Simulation summary

Bi2 Ra2 Zn1 (space group Ibam) / PBEsol (remark: without LO-TO splitting) / highest-frequency Γ mode without LO–TO splitting 149 cm^-1
Ag1 Cr1 S4 Ti1 (space group I212121) / r2SCAN (remark: without LO-TO splitting) / highest-frequency Γ mode without LO–TO splitting 391 cm^-1
Ag1 S2 Y1 (space group I41/amd) / PET-OMat-S (machine-learned potential) (remark: without LO-TO splitting) / highest-frequency Γ mode without LO–TO splitting 291 cm^-1
O5 S1 W2 (space group P4mm), +1.5% biaxial strain in (110), no Poisson relaxation / PBE0 (remark: without LO-TO splitting) / highest-frequency Γ mode without LO–TO splitting 1080 cm^-1